DFT results

NaCl-type YS / r2SCAN / unit cell volume (8 atoms): 168.8 Å³ / volume per atom: 21.10 Å³
elpasolite BiNaCs2F6 [No. 225] / PBE / unit cell volume (40 atoms): 818.4 Å³
LaIn2Sn2 [P4/m] / PBE / cell volume V: 279.5 Å³ / number of formula units Z: 2 / volume per atom: 27.95 Å³
BaPb$_{3}$S$_{4}$ [Cmmm] / PBEsol / conventional cell volume (Z = 2): 435.2 Å³
ThTe [Pm-3m] / r2SCAN / unit cell volume: 57.66 Å³ / number of formula units Z: 1
Sc$_{3}$In$_{2}$GaN$_{6}$ [R3] / PBE / unit-cell volume (hexagonal axes): 520.8 Å³ / number of formula units Z: 3
CaYNi [Cmcm] / r2SCAN / cell volume V (12 atoms): 326.6 Å³
Y$_{2}$Co$_{2}$Br [P6$_{3}$/mmc] / r2SCAN / unit cell volume: 220.1 Å³ / number of formula units Z: 2
Ga$_{5}$PSb$_{4}$ [P4/mmm] / PET-OMAD-S (machine-learned potential) (remark: doubtful: it relaxed to a cell whose proportions differ from the given one's by over 8%) / unit-cell volume (10 atoms): 213.7 Å³
Na5LiS6 [Amm2] / PET-OMat-S (machine-learned potential) / cell volume: 527.6 Å³ / number of formula units Z: 2
CuAu-ordered GaInSb$_{2}$ / MACE-MPA-0 (machine-learned potential) / unit cell volume: 131.4 Å³ / number of formula units Z: 1
SrRh3Zn2 [P6/mmm] / r2SCAN+SOC / unit cell volume: 104.4 Å³ / number of formula units Z: 1 / volume per atom: 17.40 Å³
Sr$_{2}$SeH$_{2}$ [I4/mmm] / r2SCAN / unit cell volume: 202.6 Å³ / number of atoms in the cell: 10
GeSbTe$_{3}$ [R-3] / MACE-MPA-0+D3(BJ) (machine-learned potential) / volume of the unit cell (hexagonal axes): 932.1 Å³ / number of formula units Z: 6
Pt$_{4}$ZnO$_{8}$ [R-3m] / PBEsol / conventional cell volume (hexagonal axes, Z = 3): 506.6 Å³
GaAl$_{2}$N$_{3}$ [P3m1] / PET-MAD-S 1.6 (machine-learned potential) / cell volume (Z = 2): 128.9 Å³